{"compound": "NbPo2H", "space_group": "R3m", "system": "sheet, 3 layers", "method": "rev-vdW-DF2", "cleavage energy [J/m2]": 0.4}
{"compound": "HfSbSe₄", "space_group": "C2/m, no. 12", "system": "2D form, 2-layer slab", "method": "rVV10", "cleavage energy [J/m2]": 0.4}